Calculated properties

When GeNi₅ (space group Cmmm) is calculated with MACE-MPA-0 (machine-learned potential), the conventional cell volume is 134.7 Å³, the number of atoms in the cell is 12 and the volume per atom is 11.23 Å³.
When copper scandium oxide (space group P4/mmm) is calculated with MACE-MPA-0 (machine-learned potential), the unit cell volume (Z = 1) is 42.46 Å³.
When Cu₄MnSe₄ (space group I-42m) is calculated with DFT (r2SCAN), the unit cell volume is 349.4 Å³, the number of formula units Z is 2 and the volume per atom is 19.41 Å³.
We ran DFT-PBEsol on ClCsF₆ (space group R-3) (remark: doubtful) and found that its conventional cell volume (hexagonal axes, 24 atoms) is 425.0 Å³.